Calculated properties

Nb2CuAl3 in R-3m; GGA-PBEsol; unit cell volume (hexagonal axes, 18 atoms): 267.9 Å³
SiN2 in Pa-3; mBEEF; unit cell volume (Z = 4): 86.96 Å³
monoclinic LaCoBC in Cc; GGA-PBEsol; unit cell volume (16 atoms): 221.1 Å³
rhombohedral sodium hexafluorobismuthate (NaBiF6) in R-3; r²SCAN; unit cell volume (hexagonal axes): 376.1 Å³; number of formula units Z: 3; volume per atom: 15.67 Å³
CoGaS in Pmn21; HSE; unit cell volume: 84.85 Å³; number of formula units Z: 2; volume per atom: 14.14 Å³
trigonal Sn2Se3Te in P3m1; r2SCAN+D3(BJ); unit cell volume: 161.4 Å³; number of atoms in the cell: 6
Ag2HgGeSe4 in I-4; HSE06+D3; unit cell volume: 408.2 Å³; number of formula units Z: 2
trigonal CsRbMoO4 in P3m1; r²SCAN; unit cell volume: 310.9 Å³; number of formula units Z: 2
rhombohedral silver antimony telluride (AgSbTe2) in R-3m; HSE06+D3; unit cell volume (hexagonal axes): 318.0 Å³; number of formula units Z: 3
tetragonal Ti5In4Al in P4/mmm; SevenNet-l3i5 (machine-learned potential); unit cell volume (10 atoms): 184.2 Å³
tetragonal YNi2Si2 in I4/mmm; GGA-PBEsol; unit cell volume (Z = 2): 145.5 Å³; volume per atom: 14.55 Å³
hexagonal Ti3Ta2Al3 in P63/mcm; r²SCAN; unit cell volume (Z = 2): 277.1 Å³